Cl$_{10}$Gd$_{6}$Ir [P$\bar{1}$] was studied in r2SCAN+rVV10 shifted to the HSE06 gap, where its refractive index at 589 nm (at 42° from b) equals 2.17, its refractive index at 589 nm (at 48° from c) equals 2.24 and its refractive index at 589 nm (at 32° from a) equals 2.48.
Within PBEsol, Mg$_{5}$SSe$_{4}$ [Immm] (at 8 GPa) is found to have a lowest optical phonon at the zone centre (negative if imaginary) of 92.94 cm⁻¹, a mean lattice thermal conductivity at 300 K of 13.86 W/(m K) and a mean lattice thermal conductivity at 300 K with a single isotope of each element of 14.37 W/(m K).
Ti3Fe4Si4 [Immm] was studied in r²SCAN, where its theoretical band gap equals 0.00 eV.
C$_{6}$H$_{8}$MnN$_{10}$O$_{2}$ [Aea2] was studied in r2SCAN+rVV10, where its largest spin moment within a sphere equals 4.16 μB, its mean spin splitting in the top 1 eV of filled states equals 0.000 eV, its mean spin splitting in the bottom 1 eV of empty states equals 0.012 eV and its best other order less best altermagnet equals 0.0 meV per magnetic atom.